Computed values

DFT-r2SCAN gives CoFe3Ta2 (No. 166) an absolute value of the spin moment μS at the Fe site (SOC included) of 2.30 μB and an absolute value of the spin moment μS at the Co site (SOC included) of 1.35 μB.
DFT-r2SCAN gives MoVP2 (No. 187) a V/N of 13.8 Å3/atom.
DFT-r2SCAN gives Ir4BiS8 (No. 12) an elastic shear modulus of 63.6 GPa, a Young's modulus of elasticity of 162 GPa, a Poisson's ratio (μ) of 0.28, a mass density of 8.65 g/cm3, a bulk modulus under hydrostatic loading of 117 GPa and a universal elastic anisotropy index of 0.54.
r2SCAN with HSE06 band edges predicts that substitutional zinc on the lithium site in MgCa2Li4Si2N6 (No. 12) (at the allowed chemical potentials that minimize its formation energy) has a defect formation energy with EF halfway between the VBM and CBM of 1.23 eV.
DFT-r2SCAN predicts that Au2Ca3Ge3 (No. 63) has a mean Ca Bader volume of 14.1 Å^3, a mean Au Bader volume of 28.3 Å^3 and a mean Ge Bader volume of 26.0 Å^3.
DFT-r2SCAN predicts that triclinic CuWO4 (P-1) has a ⟨q_Bader⟩(Cu) of 1.31 e, a ⟨q_Bader⟩(W) of 3.09 e and a ⟨q_Bader⟩(O) of -1.10 e.
DFT-r2SCAN gives Nb2TaSi2 (No. 127) a bulk elastic modulus of 211 GPa.
DFT-r2SCAN predicts that the ε-Ti2N(2 1 1) surface (No. 136) has a surface energy of 2.66 J m⁻².
DFT-r2SCAN predicts that IrFe7 (No. 229) has a mass density of 9.89 g/cm3.
DFT-HSE06 predicts that Au5Sb (No. 65) has a calculated Eg of 0.00 eV.
r2SCAN+rVV10 predicts that AuLuEuTe3 (No. 11) has a nearest-neighbour bond length d(Au–Te) of 2.78 Å, a nearest-neighbour bond length d(Lu–Te) of 2.98 Å and a nearest-neighbour bond length d(Eu–Te) of 3.25 Å.
DFT-PBEsol gives Co2Nb (No. 194) (uniaxial strain ∥ [0001]: -1.5%, transverse dimensions constant) a net magnetization of 0.25 μB per atom.
r2SCAN+rVV10 gives KSnC2O4F (No. 14) an effective mass of holes in the b direction of 1.0 m_e and a mh* along c of 3.1 m_e.
r2SCAN+rVV10 predicts that Ta5Te8 (No. 12) has a μ0M of 0.048 T and a spin polarization P at the Fermi energy of 57 %.
r2SCAN with HSE06 band edges predicts that substitutional nitrogen on the sulfur site in Ca2P2S6 (No. 14) (at (0.08, 0.19, 0.93) on a 4e lattice site) has a number of unpaired electrons per defect of charge +1 of 0.00, a number of unpaired electrons per defect of charge 0 of 1 and a number of unpaired electrons per defect of charge -1 of 0.00.
DFT-HSE06 gives substitutional fluorine on the oxygen site in gamma-Y2Si2O7 (at (0.29, 0.55, 0.14) on a 4e lattice site) (remark: further charges may be stable) a (+1/−1) defect level above the top of the valence band of 4.97 eV and a (+1/−1) defect level below the bottom of the conduction band of 1.75 eV.